According to HSE06, In3LuO8Sr2 in R-3m has a mean electron mass of 0.33 electron masses.
According to r2SCAN+rVV10, BiHSr2 in P4/nmm has a mean electron mass of 0.51 electron masses.